| Compound | Space group | Functional | Remark | Result |
|---|---|---|---|---|
| BaAg<sub>2</sub>Se<sub>2</sub> | P-3m1, trigonal | AM05 | - | unit cell volume (Z = 1) 127.5 Å³ |
| MnPd<sub>2</sub>Ga | I4/mmm, tetragonal | DFT (PBEsol) | - | unit cell volume (Z = 2) 112.5 Å³ |
| SmTaN2 | Pnma, no. 62 | r2SCAN meta-GGA | - | unit cell volume (Z = 4) 209.8 Å³ |
| CsLiSnN<sub>2</sub> | P-4m2, tetragonal | PET-OMat-S (machine-learned potential) | - | unit cell volume 99.08 Å³; number of formula units Z 1 |
| CoO | Pm-3n, cubic | r2SCAN+U | - | unit cell volume (12 atoms) 175.6 Å³; volume per atom 14.63 Å³ |
| Hf<sub>3</sub>NbRh<sub>12</sub> | Im-3m, cubic | PET-OMAD-S (machine-learned potential) | - | unit cell volume 466.7 Å³; number of atoms in the cell 32; volume per atom 14.58 Å³ |
| Y2Sc2InN5 | I4/mmm | DFT (PBE) | - | unit cell volume 264.4 Å³; number of formula units Z 2 |
| BaPt<sub>2</sub>Al | Pnma, orthorhombic | r2SCAN meta-GGA | - | unit cell volume (16 atoms) 348.5 Å³ |
| SnGe | P-3m1, trigonal | DFT (PBEsol) | - | unit cell volume 114.7 Å³; number of formula units Z 2 |
| Co<sub>2</sub>B | I4/mcm, tetragonal | r2SCAN meta-GGA | - | unit cell volume (12 atoms) 103.2 Å³ |
| stannite Cu<sub>2</sub>ZnSiTe<sub>4</sub> | - | r2SCAN meta-GGA | - | unit cell volume (Z = 2) 425.3 Å³; volume per atom 26.58 Å³ |
| InB5N6 | P-62m | PET-OMat-S+D3(BJ) (machine-learned potential) | - | unit cell volume 118.4 Å³; number of atoms in the cell 12; volume per atom 9.868 Å³ |
| InAl<sub>4</sub>N<sub>5</sub> | I-4, tetragonal | r2SCANh | - | unit cell volume 224.2 Å³; number of formula units Z 2 |
| Mn | Im-3m, cubic | r2SCAN meta-GGA | not the ground state | unit cell volume (2 atoms) 21.85 Å³ |
| TiSn<sub>3</sub>Se<sub>8</sub> | P-3m1, trigonal | rev-vdW-DF2 | - | unit cell volume 302.3 Å³; number of atoms in the cell 12 |
| Cd<sub>4</sub>Zn<sub>6</sub>Te<sub>3</sub>SSe<sub>6</sub> | Pm, monoclinic | N12 | - | unit cell volume (20 atoms) 522.0 Å³; volume per atom 26.10 Å³ |
| Sc<sub>3</sub>RhB<sub>2</sub> | Pmmm, orthorhombic | r2SCAN meta-GGA | - | unit cell volume 351.8 Å³; number of formula units Z 4; volume per atom 14.66 Å³ |
| Mg<sub>3</sub>Sr | Fm-3m, cubic | vdW-DF-cx | - | unit cell volume 443.6 Å³; number of atoms in the cell 16; volume per atom 27.72 Å³ |
| Mg2PbSe2S | C2/m | r2SCAN-L | - | unit cell volume (12 atoms) 266.3 Å³ |
| Rb<sub>2</sub>PdF<sub>6</sub> | Fm-3m, cubic | SevenNet-0+D3(BJ) (machine-learned potential) | - | unit cell volume 633.9 Å³; number of atoms in the cell 36; volume per atom 17.61 Å³ |
| Ge<sub>5</sub>Sn | Imm2, orthorhombic | MACE-MPA-0 (machine-learned potential) | - | unit cell volume (12 atoms) 301.3 Å³ |
| C<sub>10</sub>H<sub>4</sub>Cl<sub>2</sub>N<sub>4</sub>Se<sub>4</sub> | P2<sub>1</sub>/c, monoclinic | rVV10 | - | unit cell volume (48 atoms) 694.7 Å³ |
| TiMoS<sub>4</sub> | P2/m, monoclinic | DFT-LDA | - | unit cell volume (Z = 1) 104.3 Å³ |
| hafnon (HfSiO<sub>4</sub>) | - | DFT (PBE) | - | unit cell volume (Z = 4) 267.2 Å³ |
| TaNbMoS<sub>5</sub>Se | P1, triclinic | r2SCAN+D3(BJ) | - | unit cell volume (9 atoms) 172.9 Å³ |
| Sn<sub>3</sub>Si<sub>6</sub>C | Imm2, orthorhombic | OFR2 | - | unit cell volume 430.9 Å³; number of atoms in the cell 20; volume per atom 21.55 Å³ |
| LaPd | P6<sub>3</sub>/mmc, hexagonal | r2SCAN meta-GGA | - | unit cell volume (Z = 2) 107.5 Å³ |
| ThCl4 | I41/amd | r2SCAN meta-GGA | - | unit cell volume (20 atoms) 554.4 Å³; volume per atom 27.72 Å³ |
| Au<sub>2</sub>BiInO<sub>4</sub> | P-3m1, trigonal | MACE-MPA-0 (machine-learned potential) | - | unit cell volume (Z = 1) 136.5 Å³ |
| Sr<sub>2</sub>ZnAs<sub>2</sub> | I4/mmm, tetragonal | r2SCAN meta-GGA | - | unit cell volume 320.0 Å³; number of atoms in the cell 10 |
| Na<sub>3</sub>VB<sub>6</sub>O<sub>13</sub> | P2<sub>1</sub>2<sub>1</sub>2<sub>1</sub>, orthorhombic | B3LYP | it relaxed far from the starting structure | unit cell volume 1027 Å³; number of atoms in the cell 92 |
| TaAl | P2<sub>1</sub>/m, monoclinic | r2SCAN meta-GGA | - | unit cell volume (4 atoms) 66.24 Å³; volume per atom 16.56 Å³ |